Compound, Space group, Functional, Result
Rb2OsRuF12, C2, SevenNet-0 (machine-learned potential), cell volume V 694.0 Å³; number of formula units Z 2; volume per atom 21.69 Å³
TaMoRhPt, "Pmmm, No. 47", r2SCAN+rVV10, volume of the conventional unit cell (4 atoms) 61.03 Å³; volume per atom 15.26 Å³